orthorhombic LaAu4Ge2 (Cmmm) by DFT-r2SCAN → total spin moment 0.00 μB per formula unit
monoclinic Sr2MgWO6 (C2/m) by DFT-r2SCAN → total spin moment 0.00 μB per formula unit